First-principles data

derived from HSE06, and from the study of doping limits (r2SCAN+rVV10, against HSE06's band edges) predicts that Li3In3SiTe4Se4 (P-4, no. 81) has an energy difference between the n-type and p-type doping limits of 0.68 eV.
r²SCAN gives HfTaNiP (P21/m, no. 11) a Ni–P nearest-neighbor distance of 2.23 Å, a Ta–P nearest-neighbor distance of 2.58 Å and a Hf–Ni nearest-neighbor distance of 2.65 Å.
r²SCAN gives LaNiSi2 (Cmcm, no. 63) a shear modulus G of 71.0 GPa, an elastic modulus of 177 GPa, a Poisson's ratio ν of 0.24, a density ρ of 5.85 g cm⁻³, a modulus of hydrostatic compression of 114 GPa and an A^U of 0.23.
r2SCAN+rVV10 predicts that a RbN3(100) [I4/mcm]/CaMg2As2(0001) [P-3m1] junction has an ideal work of separation (W_sep) of 0.536 J/m^2, a shortest interatomic distance across the interface of 2.16 Å and an interface dipole of -1.27 eV.
r2SCAN+rVV10 with HSE06 band edges predicts that a substitutional Cl impurity at the O site (Cl_O) in C19H13BrO3S (P-1, no. 2) (2i site, fractional coordinates 0.25, 0.84, 0.4, in equilibrium with the competing phases the host would decompose into) has a formation energy at the VBM for charge state +1 of 1.25 eV, a formation energy at the VBM for charge state 0 of 1.78 eV and a formation energy at the VBM for charge state -1 of 3.32 eV.
PBE0 gives a substitutional Ga impurity at the Zr site complexed with a substitutional Ge impurity at the Zr site (Ga_Zr–Ge_Zr) in monoclinic ZrO2 (remark: the host may rearrange around Ga_Zr–Ge_Zr(+1); a level of Ga_Zr–Ge_Zr may be missing) a (0/1+) CTL above the VBM of 1.08 eV.
r2SCAN+rVV10 predicts that Sr2C2At (C2/c, no. 15) has a nearest-neighbour spacing d(C–C) of 1.28 Å, a Sr–C nearest-neighbor distance of 2.60 Å and a Sr–At nearest-neighbor distance of 3.49 Å.
r2SCAN+rVV10 predicts that ZrAs2Te (Pm, no. 6) has a computed E_gap of 0.1 eV.
r²SCAN gives Mg7Ga4 (P-6m2) a lightness in the CIE L*a*b* color space of 90, a CIE 1976 a* coordinate of -3, a CIELAB b* of 0.00 and a chroma in the CIE L*a*b* colour space of 3.
r2SCAN+U gives the (001) facet of La5Cr5O14 (C2/c, no. 15) an E_surf of 1.4 J/m^2.
r2SCAN+rVV10 gives SrCa2InO (P4/mmm, no. 123) an average atomic basin volume of strontium from Bader analysis of 19.9 Å3, an average atomic basin volume of calcium from Bader analysis of 15.4 Å3, an average atomic basin volume of indium from Bader analysis of 54.2 Å3 and an average atomic basin volume of oxygen from Bader analysis of 16.9 Å3.
r²SCAN gives Rh3Si4 (Pnma, no. 62) an imaginary dielectric function ε2 (interband only) at 0.5 eV of 8.5, an imaginary dielectric function ε2 (interband only) at 0.75 eV of 7.2, an imaginary dielectric function ε2 (interband only) at 1 eV of 7.4, an imaginary dielectric function ε2 (interband only) at 1.25 eV of 8.9, an imaginary dielectric function ε2 (interband only) at 1.5 eV of 10 and an imaginary dielectric function ε2 (interband only) at 2 eV of 18.
r2SCAN+rVV10 with HSE06 band edges predicts that Sr2TiO4(001) [I4/mmm] on a ZrSe2(0001) [P-3m1] substrate has a ΔEv (Sr2TiO4 relative to ZrSe2) of -0.04 eV and a ΔEc (Sr2TiO4 relative to ZrSe2) of 2.65 eV.
r²SCAN gives Ba13In2 (P-1) (remark: metallic, and in good metals electrons carry most of the heat) a Pugh's ratio B/G of 1.79, a longitudinal sound velocity of 2.08 km s⁻¹, a S-wave velocity VS of 1.18 km s⁻¹, an average acoustic velocity of 1.31 km s⁻¹, a Debye temperature of 101 K and a minimum lattice thermal conductivity κ_min of 0.16 W/(m K).
PET-MAD-S 1.6+D3(BJ) (machine-learned potential) predicts that K2S2O5 (P21/m, no. 11) has a lowest Γ-point phonon frequency excluding acoustic modes (imaginary reported as negative) of 58.18 cm⁻¹.
GGA-PBEsol gives Cd3Mg3S4Se2 (C2/m, no. 12) a cell volume per atom of 20 Å³/atom.
r²SCAN predicts that HfFeIr4Zn2 (P4/mmm, no. 123) has a compression modulus of 239 GPa.
PBEsol, with the gap widened to HSE06's gives AlTe (P-3m1, no. 164) (carriers: electrons) a high-frequency dielectric constant with the band gap corrected to the HSE06 value of 7.2 and a static relative permittivity εr with the bandgap opened to match HSE06 of 8.8.
r2SCAN+rVV10 gives CaPbMnSe3 (Cmcm, no. 63) a cell volume per atom of 26 Å³/atom.
DD-RSH-CAM with spin-orbit coupling gives CdAl4As4Te (I-4, no. 82) a computed difference between the lowest direct and fundamental band gaps (E_dir − Eg) in DD-RSH-CAM of 0.19 eV.
r²SCAN predicts that a substitutional Zn impurity at the Au site (Zn_Au) (11-fold site) in MgAu7Al2 (Fmmm, no. 69) (1 of 21 replaced) has an electronic density of states near the Fermi level (within about 0.4 eV) of 0.273 states/eV per atom.
RPA gives Sc5Si3 (P63/mcm) (on the r2SCAN structure) a crystal cohesive energy of 4.91 eV/atom.
r2SCAN+rVV10 predicts that K2NaBP2 (C2/m, no. 12) (at 300 kelvin) has a lattice thermal conductivity κL of 1.0 W/(m K), a phonon thermal conductivity of the isotopically pure crystal of 1.0 W/(m K), a lattice thermal conductivity at a grain size of 100 nm of 0.91 W/(m K), a phonon thermal diffusivity of 0.76 mm²/s and a constant-volume heat capacity of 1.37 MJ/(m³ K).
r2SCAN+rVV10 gives C6H5AsN2S2 (P-1, no. 2) a mean Bader effective charge QB of C of -0.10 e, a mean Bader effective charge QB of H of 0.07 e, a mean Bader effective charge QB of As of 1.07 e, a mean Bader effective charge QB of N of -1.45 e and a mean Bader effective charge QB of S of 1.05 e.
BEEF-vdW gives AgCuZn2 (Pmm2) a cell volume per atom of 15 Å³/atom.
HSE06 with spin–orbit coupling gives holes in Li4TiO4 (Cmcm, no. 63) a peak τ-scaled power factor σS²/τ at 300 K of 25 ×10¹⁰ W/(m K² s), a peak τ-scaled power factor σS²/τ at 600 K of 36 ×10¹⁰ W/(m K² s) and a peak τ-scaled power factor σS²/τ at 900 K of 38 ×10¹⁰ W/(m K² s).
HSE predicts that the (001) facet of Si2NCl5 (P21/c, no. 14) (Cl termination above Cl, Cl, Si and N, from the bulk band edges) has a valence band maximum below the vacuum level of 8.5 eV.
r²SCAN predicts that Zr3SnN (Cmcm, no. 63) has a zz component of the Sn electric-field-gradient tensor in its principal axis system of 13.4 ×10²¹ V/m², a η of the EFG at Sn of 0.58, a zz component of the N electric-field-gradient tensor in its principal axis system of -0.69 ×10²¹ V/m², a η of the EFG at N of 0.87, a magnitude of the N quadrupole coupling constant of 0.343 MHz and a highest pure quadrupole resonance frequency of nitrogen of 0.332 MHz.
r2SCAN+rVV10 predicts that Y6GeTe2Se3 (C2/m, no. 12) has a mean Bader effective charge QB of Y of 1.68 e, a mean Bader effective charge QB of Ge of -2.26 e, a mean Bader effective charge QB of Te of -1.48 e and a mean Bader effective charge QB of Se of -1.63 e.
r²SCAN gives Y4Fe3In16 (P4/mmm, no. 123) a zz component of the Y electric-field-gradient tensor in its principal axis system of 1.66 ×10²¹ V/m² and a η of the EFG at Y of 0.80.
r²SCAN predicts that LaAgAuGe2 (I-4m2, no. 119) has a real part of the dielectric constant at a wavelength of 633 nm of 4.0 and an Im(ε) at 633 nm of 15.
HSE06 with spin–orbit coupling gives holes in CdBeS2 (I-42d, no. 122) a peak τ-scaled power factor σS²/τ at 300 K of 15 ×10¹⁰ W/(m K² s), a peak τ-scaled power factor σS²/τ at 600 K of 45 ×10¹⁰ W/(m K² s) and a peak τ-scaled power factor σS²/τ at 900 K of 66 ×10¹⁰ W/(m K² s).